DFT (PBEsol) gives cubic PdIn (Pm3̄m, no. 221) a volume of the conventional unit cell (Z = 1) of 34.30 Å³ and a volume per atom of 17.15 Å³. DFT (r2SCAN) gives tetragonal strontium gallium tantalate (I4/m, no. 87) a volume of the conventional unit cell of 245.2 Å³ and a number of atoms in the cell of 20. DFT (PBEsol) gives orthorhombic bismuth vanadate (Cmmm, no. 65) a volume of the conventional unit cell (12 atoms) of 151.9 Å³ and a volume per atom of 12.66 Å³. DFT (PBEsol) gives rhombohedral LaAlH₆ (R3̄m, no. 166) a volume of the conventional unit cell (hexagonal axes) of 217.6 Å³, a number of formula units Z of 3 and a volume per atom of 9.066 Å³. OFR2 predicts that Fe2Ge3 (P-4c2) has a volume of the conventional unit cell (20 atoms) of 265.6 Å³. vdW-DF2 predicts that LiIn (Fd-3m) has a volume of the conventional unit cell of 363.4 Å³ and a number of atoms in the cell of 16. r2SCAN+D4 gives triclinic Hg₃Al₂Cl₈ (P1̄, no. 2) a volume of the conventional unit cell (Z = 1) of 383.4 Å³. MACE-MPA-0 (machine-learned potential) gives hexagonal copper scandium oxide (P6̄m2, no. 187) a volume of the conventional unit cell (Z = 1) of 49.68 Å³ and a volume per atom of 12.42 Å³.